Calculated properties

formula & space group & theory & DOS(E$_F$) [per eV per atom] \\
\hline
Y2Sc3 & I4/mmm & r²SCAN & 0.89 \\
Sc-Cu-In compound Sc$_4$CuIn$_3$ & P4/mmm & r²SCAN & 0.63 \\
Ag$_7$SiF$_{12}$ & R$\bar{3}$ & r²SCAN & 0.23 \\
Zr$_4$Fe$_7$Si$_6$ (zirconium iron silicide) & Im$\bar{3}$m & r²SCAN & 0.42 \\
TiRuAs & Ima2 & r²SCAN & 0.50 \\
Cs$_4$Pb$_3$PuBr$_{12}$ (cesium lead plutonium bromide) & C2/m & r²SCAN+U & 0.21 \\
Cr$_3$S$_4$ (chromium sulfide) & Fd$\bar{3}$m & r²SCAN & 0.34 \\
Sc-Pd-Sn compound Sc$_2$Pd$_3$Sn & P$\bar{3}$m1 & r²SCAN & 0.48 \\